Calculated properties

Compound  Space group  Functional  ΔHf [eV per atom]  experimental value
HgI₂Br  #1  PET-MAD-S 1.6+D3(BJ) (machine-learned potential)  -0.57  -
Hf₂NiIr₅  #55  DFT-r2SCAN  -0.78  -
ZrTiFe₂  #123  DFT-r2SCAN  -0.07  -
clausthalite (lead selenide)  -  r2SCAN+rVV10  -0.67  formation enthalpy -102.9 kJ/mol (298 K)